Simulation summary

Sr2Nb5O9 in P4/mmm
functional: PBEsol+DMFT at 600 K, paramagnetic
mass renormalisation factor within DMFT: 1.14
Sommerfeld coefficient γ per formula unit from DMFT: 11.8 mJ/(mol K²)
instantaneous local moment from dynamical mean-field theory: 1.547 Bohr magnetons
long-lived local magnetic moment (DMFT): 0.12 Bohr magnetons
paramagnetic DMFT band gap: 0.0 eV

Ti3CN2 in Immm
functional: PBEsol+DMFT at 600 K, paramagnetic
mass renormalisation factor within DMFT: 1.14
Sommerfeld coefficient γ per formula unit from DMFT: 5.9 mJ/(mol K²)
instantaneous local moment from dynamical mean-field theory: 1.448 Bohr magnetons
long-lived local magnetic moment (DMFT): 0.07 Bohr magnetons
paramagnetic DMFT band gap: 0.0 eV